Calculations on SmCoSi2 (Cmcm) with r²SCAN yield an incompressibility of 130 GPa.